We ran r²SCAN+rVV10 on K2TcI4Br2 (C2/m, no. 12) and found that its energy above hull is 6 meV/atom, its cohesive energy is 2.94 eV/atom, its density is 4.40 g/cm³ and its formation energy with spin-orbit coupling is -1.009 eV/atom.
When La6MgIn (Fm-3m) (species: O2) is calculated with r2SCAN, the energy given off on taking up O2 is 12.82 eV per molecule and the mass that the first step takes up as O2 is 1.6 %.
When NaMgAlCl6 (P-31c, no. 163) is calculated with r2SCAN, the volume is 22.9 Å³/atom.
When Ni migration by the interstitial mechanism in TiO2 (P42/mnm) (rutile, charge +2, unpaired electrons: 2) is calculated with r2SCAN (remark: By the program's test, r2SCAN's top is a crossing of two electronic states, and not a smooth saddle), the migration barrier (along [0 0 1]) is 0.95 eV and the upper bound on the migration barrier (in all three dimensions) is 1.76 eV.
We ran r2SCAN on Ru2AuZn9 (P4/mmm) and found that its width of hyperbolic range is 0.00 eV and its mean interband ε2 from 800 to 2500 nm is 38.
When Cu2Br3F (C2/m) is calculated with r²SCAN+rVV10, the magnetic moment is 0.00 μB/atom.
When Sr2CaSnTe2Se2 (P2/m, no. 10) is calculated with PET-MAD-S 1.6 (machine-learned potential), the volume is 32.1 Å³/atom.
We ran PBEsol on MnZr3O (Cmcm) and found that its formation energy is -1.21 eV/atom.
We ran PBEsol+DMFT on Co5GaAl4 (P4/mmm, no. 123) and found that its largest lasting moment of a d shell in the paramagnet is 0.176 μB, its largest instantaneous moment of a d shell is 1.342 μB and its mass enhancement of the quasiparticles is 1.423.
When Rb2CaHf3O8 (R3m, no. 160) is calculated with r2SCAN, the electron density of states mass is 0.57 m_e, the effective density of conduction states at 300 K is 1.1e+19 per cm³, the distance to the next conduction band is 0.46 eV, the hole mass is 3.5 m_e, the hole density of states mass is 11 m_e and the effective density of valence states at 300 K is 9.5e+20 per cm³.
We ran DD-RSH-CAM on BaPbMo2O8 (I-4) and found that its calculated band gap is 5.70 eV.
When Fm-3m Ag(100) on Fm-3m CaS(100) is calculated with r²SCAN+rVV10 (remark: this method failed a lab check: work of separation), the work of separation is 0.775 J/m².
When SrIrO6I (P312, no. 149) is calculated with PBEsol, the bulk modulus is 95 GPa.
We ran r2SCAN on V2Ir9Pt (P4/mmm) and found that its interband ε2 (0.5 eV) is 157, its interband ε2 (0.75 eV) is 85, its interband ε2 (1 eV) is 81, its interband ε2 (1.25 eV) is 74, its interband ε2 (1.5 eV) is 59 and its interband ε2 (2 eV) is 43.
When MgZn7O8 (Cm, no. 8) is calculated with r2SCAN, the electron density of states mass is 0.23 m_e, the effective density of conduction states at 300 K is 2.7e+18 per cm³, the distance to the next conduction band is 4.45 eV, the hole mass is 2.1 m_e, the hole density of states mass is 3.1 m_e and the effective density of valence states at 300 K is 1.4e+20 per cm³.
We ran r²SCAN+rVV10 with HSE06 band edges on P-3m1 HfTe2(0001) on P-3m1 CaMg2Bi2(0001) (remark: this method failed a lab check: a barrier's change between two metals on one substrate) and found that its electron barrier is 1.21 eV.
When CaMnSn (101) (P4/nmm, no. 129) (outermost layer Ca, subsurface Mn) is calculated with r2SCAN, the outer atoms move out from slab middle (Ca) is -0.31 Å.
We ran r2SCAN on Ca3Pd2P4 (001) (C2/m, no. 12) (outermost layer P, subsurface Ca) and found that its tensile surface stress averaged over directions is 0.0 N/m.
We ran r2SCAN on NbV2Ru (P4/mmm, no. 123) and found that its states at the Fermi level is 0.48 per eV per atom.
When In2SiO5 (Pnnm, no. 58) is calculated with r2SCAN, the rms displacement along one axis at 0 K (In) is 0.034 Å, the rms displacement along one axis at 0 K (Si) is 0.040 Å and the rms displacement along one axis at 0 K (O) is 0.057 Å.
When MgCdZn2TeS3 (Cm, no. 8) is calculated with r2SCAN, the hole mass (harmonic mean over directions) is 0.355 m_e, the highest zone-centre vibration of the computed cell is 313.0 cm⁻¹ and the energy of mixing from MgCdZn2S4 and MgCdZn2Te4 in the Cm structure is 38.26 meV/atom.
We ran r2SCAN on Fe2Ru9Cu (P4/mmm, no. 123) ((001) plane strained biaxially by +0.75%) (remark: doubtful) and found that its magnetic moment is 0.06 μB/atom.
When MgHgTe2 (R3m, no. 160) is calculated with r²SCAN+rVV10, the lattice thermal conductivity along a at 300 K by the Boltzmann equation in r2SCAN is 1.75 W/(m K), the lattice thermal conductivity along b at 300 K by the Boltzmann equation in r2SCAN is 1.75 W/(m K), the lattice thermal conductivity along c at 300 K by the Boltzmann equation in r2SCAN is 1.05 W/(m K), the free path beyond which half of the heat is carried at 300 K by the Boltzmann equation in r2SCAN is 15.6 nm, the mean lattice thermal conductivity with one isotope of each element at 300 K by the Boltzmann equation in r2SCAN is 1.53 W/(m K) and the share of the heat-carrying phonons' scattering that is by four-phonon collisions at 300 K by the Boltzmann equation in r2SCAN is 34.8 %.
We ran r²SCAN+rVV10 on glassy Ge0.19Se0.72S0.09 (remark: a learned potential made the glass) and found that its harmonic heat capacity (100 K) is 0.225 J/(g K), its harmonic heat capacity (150 K) is 0.272 J/(g K), its harmonic heat capacity (200 K) is 0.296 J/(g K), its harmonic heat capacity (250 K) is 0.310 J/(g K), its harmonic heat capacity (300 K) is 0.318 J/(g K) and its harmonic heat capacity (400 K) is 0.327 J/(g K).
When Ag2CuPO4 (P21/c, no. 14) is calculated with r²SCAN+rVV10, the density is 6.12 g/cm³, the cohesive energy is 4.49 eV/atom and the states at Fermi level is 0.127 per eV per atom.
When RbBa2(N3)5 (P2/c) is calculated with r2SCAN, the elastic constant (C11) is 51.2 GPa, the elastic constant (C12) is 21.0 GPa, the elastic constant (C13) is 19.1 GPa, the elastic constant (C22) is 60.6 GPa, the elastic constant (C23) is 22.7 GPa and the elastic constant (C33) is 61.0 GPa.
When Na3LiCe3S8 (R-3m) is calculated with r2SCAN, the electron density of states mass is 35 m_e, the effective density of conduction states at 300 K is 5.1e+21 per cm³, the distance to the next conduction band is 0.00 eV, the hole mass is 1.9 m_e, the hole density of states mass is 4.2 m_e and the effective density of valence states at 300 K is 2.2e+20 per cm³.
We ran r2SCAN on Ni6CuGa5 (Cmmm, no. 65) and found that its colour CIELAB (L*) is 73, its colour CIELAB (a*) is 2, its colour CIELAB (b*) is 6 and its colour CIELAB (C*) is 7.
We ran r2SCAN on Sr2Ge2S5 (P21/c, no. 14) and found that its shear modulus is 21.4 GPa, its Young's modulus is 53.9 GPa, its Poisson ratio is 0.26, its density is 3.68 g/cm³, its hydrostatic bulk modulus is 36.8 GPa and its universal anisotropy index is 0.36.
We ran HSE06 on the silver self-interstitial in K2Ag4S3 (C2/m, no. 12) and found that its transition level above valence band (+1/0) is 0.86 eV and its transition level below conduction band (+1/0) is 0.02 eV.
We ran r2SCAN on PdCu2Zn (P4/mmm, no. 123) (remark: metallic, and in good metals electrons carry most of the heat) and found that its bulk over shear modulus is 2.45, its longitudinal sound speed is 5.04 km/s, its transverse sound speed is 2.59 km/s, its mean sound speed is 2.90 km/s, its Debye temperature is 370 K and its minimum lattice thermal conductivity is 1.0 W/(m K).
We ran r²SCAN+U on TlPuSn2I8 (P2/m, no. 10) and found that its other spins edge below the valence band top is 0.09 eV and its other spins edge above the conduction band bottom is 1.13 eV.